Computed values

Q: What does r²SCAN+rVV10 with HSE06 band edges give for potassium at the barium position (K_Ba) in BaAg2SnSe4 (I222) (remark: Its formation energy is below zero at every Fermi level, so either the crystal takes up this defect in bulk, or a competing phase that would limit it isn't listed)?
A: The acceptor level (-1/0) above E_v is 0.03 eV and the acceptor level (-1/0) below E_c is 0.83 eV.

Task: estimate the DFT-HSE06 result for strontium at the hafnium position (Sr_Hf) in monoclinic hafnia (remark: the host may rearrange around Sr_Hf(+2); the host may rearrange around Sr_Hf(+1)).
Answer: double donor level (+1/+2) above E_v 0.38 eV and double donor level (+1/+2) below E_c 5.30 eV

Task: estimate the DD-RSH-CAM result for S vacancy in RbSbS2 (P-1) (site 2i at 0.33 0.98 0.37) (remark: further charges may be stable).
Answer: double donor level (+1/+2) above E_v 1.32 eV, double donor level (+1/+2) below E_c 1.94 eV, donor level (0/+1) above E_v 1.37 eV and donor level (0/+1) below E_c 1.89 eV

Q: What does r²SCAN with HSE06 band edges give for interstitial H in Bi2In4S9 (P-3c1)?
A: The transition level (-1/+1) above E_v is 1.54 eV and the transition level (-1/+1) below E_c is 0.41 eV.

Task: estimate the DFT-HSE06 result for an interstitial fluorine atom (F_i) in melt-quenched amorphous Sc2O3 (mean over sites) (remark: this method failed its lab check; a learned potential made the glass).
Answer: acceptor level (-1/0) above E_v 0.96 eV and acceptor level (-1/0) below E_c 4.53 eV

Task: estimate the r²SCAN+rVV10 with HSE06 band edges result for lithium at the magnesium position (Li_Mg) in Ca2MgAs2 (Cmc21).
Answer: acceptor level (-1/0) above E_v 0.04 eV and acceptor level (-1/0) below E_c 1.86 eV

Q: What does r²SCAN+rVV10 with HSE06 band edges give for an interstitial hydrogen atom (H_i) in ordered SrSe0.2S0.8 (C2/m)?
A: The transition level (-1/+1) above E_v is 1.99 eV and the transition level (-1/+1) below E_c is 1.30 eV.

Q: What does r²SCAN+rVV10 with HSE06 band edges give for an interstitial hydrogen atom (H_i) in SrSbS2F (P-1) (remark: further charges may be stable)?
A: The transition level (-1/+1) above E_v is 1.84 eV and the transition level (-1/+1) below E_c is 0.21 eV.

Q: What does r²SCAN with HSE06 band edges give for fluorine at the oxygen position (F_O) in ordered Ga0.5Al1.5O3 (R-3) (site 18f at 0.0 0.31 0.13) (remark: further charges may be stable)?
A: The donor level (0/+1) above E_v is 5.85 eV and the donor level (0/+1) below E_c is 1.03 eV.

Q: What does DFT-HSE06 give for aluminum at the magnesium position (Al_Mg) in CuMg2InS4 (I-42m) (remark: further charges may be stable)?
A: The donor level (0/+1) above E_v is 2.35 eV and the donor level (0/+1) below E_c is 0.05 eV.

Task: estimate the DFT-HSE06 result for oxygen at the nitrogen position (O_N) in yttrium carbodiimide (Y2(CN2)3) (C2/m) (site 4i at 0.01 0 0.24).
Answer: transition level (-1/+1) above E_v 3.05 eV and transition level (-1/+1) below E_c 0.52 eV

Task: estimate the r²SCAN with HSE06 band edges result for silicon at the gallium position (Si_Ga) in ordered In0.5Ga0.5N (I-42d) (remark: Its formation energy is below zero at every Fermi level, so either the crystal takes up this defect in bulk, or a competing phase that would limit it isn't listed).
Answer: donor level (0/+1) above E_v 1.49 eV and donor level (0/+1) below E_c 0.01 eV

Task: estimate the r²SCAN with HSE06 band edges result for arsenic on the aluminum site (As_Al) in ordered AlAs0.5P0.5 (P-4m2).
Answer: double donor level (+1/+2) above E_v 0.66 eV, double donor level (+1/+2) below E_c 1.26 eV, donor level (0/+1) above E_v 1.17 eV and donor level (0/+1) below E_c 0.75 eV

Task: estimate the r²SCAN+rVV10 with HSE06 band edges result for carbon at the antimony position (C_Sb) in CdGaSbSe (R3m).
Answer: acceptor level (-1/0) above E_v 0.03 eV and acceptor level (-1/0) below E_c 0.94 eV

Q: What does r²SCAN+rVV10 with HSE06 band edges give for O on N's site in C10H8N6Se2Zn (Cmce) (site 8f at 0 0.1 0.86)?
A: The donor level (0/+1) above E_v is 2.10 eV and the donor level (0/+1) below E_c is 0.93 eV.

Q: What does DFT-HSE06 give for Ce on Ta's site in amorphous Ta2O5 (mean over sites) (remark: this method failed its lab check; a learned potential made the glass)?
A: The acceptor level (-1/0) above E_v is 1.03 eV, the acceptor level (-1/0) below E_c is 3.85 eV, the double acceptor level (-2/-1) above E_v is 3.26 eV and the double acceptor level (-2/-1) below E_c is 1.62 eV.

Q: What does r²SCAN with HSE06 band edges give for interstitial Li in LiAlGe (F-43m)?
A: The donor level (0/+1) above E_v is 0.40 eV and the donor level (0/+1) below E_c is 0.01 eV.

Task: estimate the DFT-HSE06 result for an interstitial silver atom (Ag_i) in melt-quenched amorphous LaAlO3 (mean over sites) (remark: this method failed its lab check; a learned potential made the glass).
Answer: acceptor level (-1/0) above E_v 3.69 eV, acceptor level (-1/0) below E_c 1.58 eV, transition level (-1/+1) above E_v 3.89 eV and transition level (-1/+1) below E_c 1.38 eV

Task: estimate the DFT-HSE06 result for an interstitial hydrogen atom (H_i) in hexagonal delafossite copper scandium oxide.
Answer: donor level (0/+1) above E_v 1.52 eV, donor level (0/+1) below E_c 2.15 eV, acceptor level (-1/0) above E_v 2.09 eV and acceptor level (-1/0) below E_c 1.57 eV

Q: What does DFT-HSE06 give for Si on Al's site in InAlTe3 (Cc)?
A: The donor level (0/+1) above E_v is 1.26 eV, the donor level (0/+1) below E_c is 0.35 eV, the acceptor level (-1/0) above E_v is 1.26 eV and the acceptor level (-1/0) below E_c is 0.35 eV.

Task: estimate the DFT-HSE06 result for Cl on O's site in Ba3Y2O6 (I4/mmm) (site 4e at 0 0 0.3) (remark: further charges may be stable).
Answer: donor level (0/+1) above E_v 3.33 eV and donor level (0/+1) below E_c 0.65 eV

Q: What does DFT-HSE06 give for the carbon-hydrogen pair (C_As–H_i) in zincblende aluminum arsenide (F-43m)?
A: The transition level (-2/0) above E_v is 1.65 eV and the transition level (-2/0) below E_c is 0.44 eV.

Q: What does DFT-HSE06 give for fluorine at the oxygen position (F_O) in Rh2O3(II)-type indium(III) oxide (site 4c at 0 0.96 0.25)?
A: The donor level (0/+1) above E_v is 2.46 eV and the donor level (0/+1) below E_c is 0.01 eV.

Q: What does DFT-HSE06 give for F on Se's site in zinc-blende BeSe (F-43m)?
A: The donor level (0/+1) above E_v is 2.82 eV, the donor level (0/+1) below E_c is 0.67 eV, the acceptor level (-1/0) above E_v is 2.98 eV and the acceptor level (-1/0) below E_c is 0.51 eV.